r2SCAN shifted to the HSE06 gap gives Rb$_2$HgAcF$_8$ (space group P$\bar{1}$, no. 2) a calculated blueshift of the absorption onset from the bandgap of 0.28 eV, an energy at which direct absorption first reaches 10 per micrometre of 3.36 eV, an α$_{dir}$(589 nm) of 0.00 per μm and an ideal solar cell efficiency for a 0.5 μm thick absorber with direct absorption only of 10.8 %.

r2SCAN shifted to the HSE06 gap gives BaAg$_2$TiO$_4$ (space group I222, no. 23) a calculated blueshift of the absorption onset from the bandgap of 1.48 eV, an energy at which direct absorption first reaches 10 per micrometre of 4.42 eV, an α$_{dir}$(589 nm) of 0.00 per μm and an ideal solar cell efficiency for a 0.5 μm thick absorber with direct absorption only of 0.8 %.

r2SCAN+rVV10 shifted to the HSE06 gap gives C$_8$H$_{12}$Br$_4$Se (space group P$\bar{1}$, no. 2) a calculated blueshift of the absorption onset from the bandgap of 0.08 eV, an energy at which direct absorption first reaches 10 per micrometre of 3.54 eV, an α$_{dir}$(589 nm) of 0.00 per μm and an ideal solar cell efficiency for a 0.5 μm thick absorber with direct absorption only of 1.5 %.

r2SCAN+rVV10 shifted to the HSE06 gap gives TiP2Se6 (space group Fdd2) a calculated blueshift of the absorption onset from the bandgap of 0.02 eV, an energy at which direct absorption first reaches 10 per micrometre of 2.06 eV, an α$_{dir}$(589 nm) of 12 per μm and an ideal solar cell efficiency for a 0.5 μm thick absorber with direct absorption only of 23.5 %.